First-principles data

With r2SCAN+D4, we obtain for MoZnO$_{2}$Br$_{4}$ in C2 a mass per unit volume of 4.24 g/cm³ and an energy above the convex hull of competing phases of 3 meV atom⁻¹.
With DFT-PBE, we obtain for AlYN$_{2}$ in P4/nmm a direction-averaged hole mass m$_{h}$ (harmonic mean) of 0.416 m₀.
With PET-OMAD-S (machine-learned potential), we obtain for La$_{4}$P$_{3}$Se in Pm-3m a bulk modulus B$_{0}$ of 64 GPa.
With DFT-r2SCAN, we obtain for Cu$_{2}$As in P4/nmm (remark: doubtful: it includes the strain energy of another functional's geometry) a formation energy from the elements of 0.00 eV atom⁻¹.
Calculations on MnRbTe$_{2}$ in I-4m2 with DFT-HSE06 yield a calculated energy band gap of 0.00 eV.
With r2SCAN's bands fitted to HSE06's (with spin-orbit coupling), we obtain for Al$_{4}$Ga$_{2}$O$_{9}$ in P-3c1 (temperature: 300, bands: hse06, carriers: holes, doping: 19) a HSE06 band gap of the underlying bands, including spin–orbit coupling of 6.59 eV.
With r2SCANh, we obtain for Zn$_{2}$SiS$_{4}$ in Pmn2$_{1}$ a calculated direct gap E$_{g}$^dir of 4.30 eV, a mass per unit volume of 3.29 g/cm³ and an energy above the convex hull of competing phases of 15 meV atom⁻¹.
With DFT-r2SCAN, we obtain for CaTiO3 in R-3 a magnetic moment per atom of 0.00 μB/atom.
With DFT-r2SCAN, we obtain for Sr2NiRuO6 in Fm-3m a maximum on-site magnetic moment of 1.51 μB, a net magnetization of 0.39 T, an absolute value of the spin polarization at E$_{F}$ of 100 % and an energy advantage of parallel spin alignment over the best alternative arrangement of 23.2 meV per magnetic atom.
Calculations on Al$_{3}$PAs$_{2}$ in P3m1 (biaxially strained by +2% in the (10-10) plane) with DFT-PBEsol yield a cell volume per atom of 22.7 A^3/atom.
With DFT-r2SCAN, we obtain for HoCs$_{3}$O$_{3}$ in C2/m a mass per unit volume of 5.41 g/cm³ and an energy above the convex hull of competing phases of 26 meV atom⁻¹.
With DFT-r2SCAN, we obtain for ordered Cd$_{0.5}$Zn$_{0.5}$ in Pnma a cell volume per atom of 18.6 A^3/atom.
Calculations on RbBr$_{2}$Cl in Pnma with r2SCAN+rVV10 yield a cell volume per atom of 31.7 A^3/atom.
Calculations on HfBaSe$_{3}$ in Cmc2$_{1}$ with r2SCAN+rVV10 yield a magnetic moment per atom of 0.00 μB/atom.
Calculations on B2 RuSc with optB88-vdW yield a calculated energy band gap of 0.00 eV.
Calculations on NdVO4 in I41/amd with DFT-r2SCAN (remark: 4f levels left out) yield a calculated direct gap E$_{g}$^dir of 3.38 eV. Experimentally, NdVO4 (I41/amd) has an optical gap of 3.72 eV (zircon, single crystal, 298 K, direct, from Urbach-edge fit, optical absorption).